Computed values

| crystal | space group | case | theory | remark | energy of substitution [eV] |
|---|---|---|---|---|---|
| ordered Ge0.625Si0.375 | Pmm2 | As atom occupying a Ge lattice site (next to 4 Ge), 1 in every 20 substituted | LDA | doubtful: it includes the strain energy of another functional's geometry | 0.68 |